[OFR2] LaYGaIn in F-43m: unit cell volume (Z = 4) = 413.9 Å³, volume per atom = 25.87 Å³
[DFT (PBEsol)] trigonal Zn₂Hg₃CdTe₆ in No. 156: unit cell volume = 388.1 Å³, number of atoms in the cell = 12, volume per atom = 32.34 Å³
[rev-vdW-DF2] monoclinic S (sulphur) in No. 12: cell volume = 373.5 Å³, number of atoms in the cell = 16
[PET-MAD-S 1.6 (machine-learned potential)] ferroelectric LN in No. 161: unit cell volume (hexagonal axes) = 316.0 Å³, number of formula units Z = 6, volume per atom = 10.53 Å³
[DFT (r2SCAN)] Ti3N2Cl2 in R-3m: unit-cell volume (hexagonal axes, Z = 3) = 292.3 Å³
[PW91] HgLi3 in Fm-3m: unit cell volume = 266.6 Å³, number of atoms in the cell = 16, volume per atom = 16.66 Å³
[r2SCAN+SOC] tetragonal GaAgSiSe₄ in No. 82: conventional cell volume = 347.5 Å³, number of formula units Z = 2
[DFT (r2SCAN)] LuMo2Al4 in I4/mmm: volume of the conventional unit cell (Z = 2) = 235.9 Å³
[r2SCAN+rVV10] orthorhombic GeSnS₂ in No. 38: cell volume V = 175.5 Å³, number of atoms in the cell = 8
[DFT (r2SCAN)] monoclinic Ta₂Te₃O₁₄ in No. 14: unit cell volume (38 atoms) = 445.0 Å³, volume per atom = 11.71 Å³
[PET-OMat-S (machine-learned potential)] tetragonal RhIrTi₄ in No. 123: cell volume = 92.75 Å³, number of atoms in the cell = 6, volume per atom = 15.46 Å³
[DFT (PBEsol)] orthorhombic Sn₄Ni in No. 68: unit cell volume (Z = 4) = 443.9 Å³
[BEEF-vdW] orthorhombic AuCsS in No. 63: conventional cell volume (12 atoms) = 444.2 Å³
[DFT (PBEsol)] tetragonal MgCu₂SiS₄ in No. 121: cell volume V = 292.3 Å³, number of atoms in the cell = 16
[DFT (PBEsol)] tetragonal GdSF (gadolinium fluorosulfide) in No. 129: unit-cell volume (6 atoms) = 97.85 Å³
[DFT (LDA)] cubic Ar (argon) in No. 223: unit cell volume = 254.9 Å³, number of atoms in the cell = 8
[vdW-DF2] rhombohedral InZnPTe in No. 160: conventional cell volume (hexagonal axes) = 364.1 Å³, number of formula units Z = 3, volume per atom = 30.34 Å³
[hybrid DFT (HSE06)] rhombohedral YKTe₂ in No. 166: conventional cell volume (hexagonal axes, Z = 3) = 427.9 Å³
[DFT (r2SCAN)] La2Hg2Cd12Zn3 in R-3m: unit-cell volume (hexagonal axes, 57 atoms) = 1232 Å³
[DFT (r2SCAN)] trigonal GaBiTeO₆ in No. 149: volume of the conventional unit cell (9 atoms) = 115.6 Å³
[PET-MAD-S 1.6 (machine-learned potential)] monoclinic Sn₄Ag₆Ca₃Si₂ in No. 12: unit cell volume (Z = 2) = 680.8 Å³, volume per atom = 22.69 Å³
[DFT (PBEsol)] rhombohedral CaPbF₄ in No. 166: volume of the conventional unit cell (hexagonal axes) = 273.1 Å³, number of formula units Z = 3, volume per atom = 15.17 Å³
[SevenNet-l3i5 (machine-learned potential)] hcp Ni in P63/mmc: volume of the unit cell (2 atoms) = 21.64 Å³, volume per atom = 10.82 Å³
[DFT (PBEsol)] NbRh3 in Pm-3m: unit cell volume (Z = 1) = 56.86 Å³, volume per atom = 14.21 Å³
[EAM (force field)] monoclinic CuAgCo in No. 12: volume of the conventional unit cell = 164.5 Å³, number of formula units Z = 4
[r2SCAN+rVV10] rhombohedral Y₃CeK₄Te₈ in No. 166: volume of the unit cell (hexagonal axes, Z = 3) = 1711 Å³
[r2SCAN+U+rVV10] tetragonal CdCu₂O₄ in No. 88: unit-cell volume = 294.8 Å³, number of formula units Z = 4, volume per atom = 10.53 Å³
[DFT (r2SCAN)] monoclinic In₂MgS₂Te₂ in No. 5: volume of the unit cell (14 atoms) = 432.7 Å³
[GFN1-xTB (tight binding)] cubic GaAl₃As₄ in No. 215: unit-cell volume = 177.9 Å³, number of formula units Z = 1
[PBE+D3(BJ)] monoclinic PtHfS₄ in No. 10: unit-cell volume = 119.0 Å³, number of formula units Z = 1
[BEEF-vdW] In2Al2Te3S3 in Cm: unit cell volume (20 atoms) = 610.6 Å³, volume per atom = 30.53 Å³
[MACE-MPA-0 (machine-learned potential)] monoclinic Y₂La₄O₉ in No. 12: unit-cell volume (30 atoms) = 469.8 Å³, volume per atom = 15.66 Å³